## zinc metagermanate (space group P-1), at the lattice parameters of ZnTiO3
DFT-PBEsol results
lowest optical-branch frequency at the BZ center (negative for an imaginary mode): 81.81 1/cm
mean electronic dielectric constant ε∞: 3.540
orientationally averaged refractive index in the long-wavelength limit: 1.881